First-principles data

r2SCAN+U gives KBaFeO3 [Cmce] a distance to the next valence band of its spin of 0.00 eV.
r2SCAN predicts that Y₆SiP₂Se₃ [C2/m, monoclinic] has a volume of 23.9 Å³/atom.
r2SCAN gives Sc₇Ag₂Te₂ [Imm2, orthorhombic] an elastic constant (C44) of 31.7 GPa, an elastic constant (C55) of 38.3 GPa and an elastic constant (C66) of 53.1 GPa.
r2SCAN+rVV10 predicts that BeSiSb₂(110) surface [I4̄2d, tetragonal] (terminated by Sb over BeSi) has an outer atoms move out from slab middle (Sb) of 0.10 Å.
r2SCAN predicts that Zr₂Ti₃Ni₂ [C2/m, monoclinic] has a reflectance (450 nm) of 53 %, a reflectance (550 nm) of 51 %, a reflectance (633 nm) of 55 % and a reflectance (650 nm) of 56 %.
r2SCAN predicts that BeZn3Te2S2 [C2] has a density of 4.903 g/cm³, a mean distance to the nearest neighbour of 2.305 Å, a lattice constant a of 12.44 Å, a lattice constant b of 5.647 Å, a lattice constant c of 5.618 Å and a β of the conventional cell of 115.9 °.
r2SCAN gives MgHf₂FeIr₂Al₂ [P4̄m2, tetragonal] a sizes of spin moments (with spin-orbit coupling, Fe) of 2.38 μB.
r2SCAN+U predicts that FeGaRuO₆ [P3̄1c, trigonal] (at 600 K) (remark: metallic, and in good metals electrons carry most of the heat; the lattice part leaves out scattering by electrons, so may be too high) has a lattice thermal conductivity within one 100 nm grain (a) of 2.4 W/(m K), a lattice thermal conductivity within one 100 nm grain (b) of 2.4 W/(m K) and a lattice thermal conductivity within one 100 nm grain (c) of 2.0 W/(m K).
r2SCAN+U gives AgCoPdO₄ [Imma, orthorhombic] (at 300 K) a lattice thermal conductivity of 9.6 W/(m K), an isotopically pure lattice thermal conductivity of 9.8 W/(m K), a lattice thermal conductivity in 100 nm grains of 6.5 W/(m K), a lattice thermal diffusivity of 3.5 mm²/s, an isochoric heat capacity of 2.73 MJ/(m³ K) and a heat capacity weighted anharmonic linewidth percent of frequency of 0.94.
r2SCAN+SOC gives Ta3Fe4Ga [R-3m] a magnetic anisotropy constant of 2.70 MJ/m³ and a magnetic anisotropy energy of 0.46 meV per magnetic atom.
PET-OMAD-S (machine-learned potential) gives In₂Ga₂BAs₅ [I4̄m2, tetragonal] an energy of formation of -0.05 eV/atom.
HSE06 predicts that Er₂Te₅O₁₃ [P1̄, triclinic] (remark: 4f levels left out) has a calculated layer band gap of 4.35 eV.